rigid-ion Morse (force field) predicts that Fe₂O₃ (space group R3̄c) has a unit cell volume (hexagonal axes, Z = 6) of 285.1 Å³.